Crystal	Space group	Functional	Result
PbHg3TeSe3	Cm	PET-OMat-S+D3(BJ) (machine-learned potential)	unit cell volume 485.8 Å³; number of atoms in the cell 16
BaO	P42/mnm	HSE06 hybrid DFT	unit cell volume 217.0 Å³; number of formula units Z 4
Cs2NaRhI4Br2	C2/m	r²SCAN+D3(BJ)	unit cell volume 756.3 Å³; number of formula units Z 2
HfIn3O6	R-3, #148	r2SCAN meta-GGA	unit cell volume (hexagonal axes) 815.4 Å³; number of atoms in the cell 60; volume per atom 13.59 Å³
Ga4ScV2	I4/mmm, #139	GGA-PBEsol	unit cell volume (Z = 2) 210.6 Å³
Cd2PbSTe2	P3m1, #156	DFT-LDA	unit cell volume (Z = 1) 189.2 Å³
BiO3V	Pnma, #62	r²SCAN+rVV10	unit cell volume (20 atoms) 236.9 Å³
CuNiSi2Y	I-4m2, #119	r2SCAN meta-GGA	unit cell volume 151.7 Å³; number of formula units Z 2